Simulation summary

r2SCAN meta-GGA run on LaRu₂CP [Cmcm], 99Ru Mössbauer spectrum finished: Ru isomer shift δ (vs. Ru metal) = -0.30 mm/s, eQV_zz(Ru) = 0.34 mm/s, EFG Vzz (Ru) = 4.44 ×10²¹ V/m², EFG asymmetry (Ru) = 0.80